First-principles data

DFT (r2SCAN) predicts that HgZnS2 [Pmc21] has a centroid of the Hg-projected phonon DOS of 58 1/cm, a centroid of the Zn-projected phonon DOS of 144 1/cm and a centroid of the S-projected phonon DOS of 254 1/cm. r²SCAN+rVV10 predicts that Na₂SiO₂(OH)₂·5H₂O [P2₁, no. 4] has a mean Bader atomic volume of sodium of 8.5 Å³, a mean Bader atomic volume of hydrogen of 1.7 Å³, a mean Bader atomic volume of silicon of 2.8 Å³ and a mean Bader atomic volume of oxygen of 17.6 Å³. r²SCAN+U and HSE06 predicts that CoO₉Se₃Sr₂ [P-1, no. 2] has a static εr of 8.6. DFT (r2SCAN) predicts that Sb₂Sc [I4/mcm, no. 140] has a bulk modulus B of 68 GPa. DFT (r2SCAN) gives MgAs2O6 [P-31m] a volume per atom of 10.0 Å³/atom. SG4 gives BrCsF₆ [R-3m, no. 166] a computed direct band gap of 4.017 eV. rVV10 gives SnTe [P3m1, no. 156] an electronic density of states near the Fermi level (within about 0.4 eV) of 0.141 states/eV per atom and a maximum phonon frequency at Γ (simulation cell) of 137.3 1/cm. hybrid DFT (HSE06) gives Ba₂CuF₆ [I4/mmm, no. 139] a highest Cu on-site moment magnitude within atom-centered spheres of 0.81 μB.